First-principles data

compound; symmetry; system; method; remark; result; observed
CaMgSi2Al; I-4m2, tetragonal; in the unit cell of CaMgGa2Al; HSE06 hybrid DFT; -; density of states within about 0.2 eV of the Fermi energy 0.320 states/eV per atom; -
Nb4GaTe6Se2; Imm2, orthorhombic; -; r2SCAN+rVV10; -; "EFG tensor eigenvalue V_zz for Ga -1.76 ×10²¹ V/m²; asymmetry parameter of the electric field gradient at Ga 0.66; magnitude of the Ga quadrupole coupling constant 7.29 MHz; max. NQR freq. (Ga) 3.90 MHz; EFG tensor eigenvalue V_zz for Se -2.50 ×10²¹ V/m²; asymmetry parameter of the electric field gradient at Se 0.40"; -
PaCs2SeI5; I4mm, tetragonal; -; r2SCAN+rVV10; -; "energy above the hull (EAH) 18 meV/atom; cohesive energy E_c 3.51 eV atom⁻¹; D_calc 5.10 g/cm3; formation energy per atom including spin-orbit coupling -1.469 eV atom⁻¹"; -
stannite GaZn2CuSe4; -; -; HSE06 hybrid DFT; -; E_form -0.75 eV atom⁻¹; -
GaCuSeS; I212121, orthorhombic; calculated at 600 K; r2SCAN meta-GGA; -; "frequency at which the normalised accumulated lattice thermal conductivity for 100 nm crystallites reaches 50% 46 1/cm; frequency at which the normalised accumulated lattice thermal conductivity for 100 nm crystallites reaches 90% 87 1/cm"; -
C16Co3CrNO14; P21/m, monoclinic; -; DD-RSH-CAM; -; calculated band gap 5.01 eV; -
Cr2Ti2C3; C2/m, monoclinic; -; r2SCAN meta-GGA; -; "plasma energy ħω_p 2.55 eV; Fermi velocity v_F (rms) 2.38 ×10⁵ m/s; resistivity–mean free path product (ρλ) 19.9 ×10⁻¹⁶ Ω m²; ħω_p,min 2.14 eV; maximum Drude plasma frequency 2.73 eV; resistivity–mean free path product along the best axis 17.3 ×10⁻¹⁶ Ω m²"; -
In2Ga6Al; Cmmm; -; r2SCAN meta-GGA; -; "reflectance at 450 nm 85 %; reflectance at 550 nm 85 %; reflectance at 633 nm 84 %; reflectance at 650 nm 84 %"; -
Al2SrS4; Fddd, orthorhombic; Eu dopant on a Sr site, under growth conditions most conducive to the defect, on the 8a site at (0.12, 0.12, 0.12); r2SCAN with HSE06 band edges; -; "formation energy E_f of the defect with charge +1 for a Fermi level at the top of the valence band -1.23 eV; formation energy E_f of the defect with charge 0 for a Fermi level at the top of the valence band -0.08 eV; formation energy E_f of the defect with charge -1 for a Fermi level at the top of the valence band 5.08 eV"; -
ThCs2Cl4IBr; Cm, monoclinic; -; r2SCAN meta-GGA; -; wavenumber of the lowest-lying optical phonon at the Brillouin zone centre (negative if imaginary) 21.76 1/cm; -
Ir3Co2Ti3; P-62m, hexagonal; -; r2SCAN+rVV10; doubtful; density of states within about 0.2 eV of the Fermi energy 0.825 states/eV per atom; -
MnBaF6; R-3m, rhombohedral; -; r2SCAN+U; -; "electron effective mass for density of states calculations 7.5 m₀; effective DOS N_c (T = 300 K) 5.1e+20 per cm³; E(next same-spin CB) − E(lowest CB) 0.00 eV; exchange splitting between the conduction band minima of the two spin channels 0.69 eV; hole effective mass m_h* 4.8 m₀; m_h* (DOS) 6.6 m₀"; -
chalcopyrite InAlAs2; I-42d; Al on In's site, in the growth that favours it most; r2SCAN+rVV10 with HSE06 band edges; -; formation energy with the Fermi level at midgap 0.08 eV; -
Ti2CrNa3Te6; C2/m, monoclinic; -; r2SCAN+rVV10; -; μ_0M 0.18 T; -
Cr3Nb2N5; P-6m2, hexagonal; -; vdW-DF3-opt1; -; mean atomic volume 9.1 Å³ per atom; -
anatase TiO2; I41/amd; -; r2SCAN meta-GGA; -; "energy above the hull (EAH) 0.0 meV/atom; cohesive energy E_c 6.78 eV atom⁻¹; D_calc 3.88 g/cm3"; cohesive energy 6.5625 eV per atom (anatase, 0 K), density 3.9 g/cm³ (anatase)